First-principles data

At the diffusion Monte Carlo on cohesion (with LDA's fixed nodes) level, Be6NP3 (space group P1) shows a DMC atomization energy per atom of 3.97 eV/atom.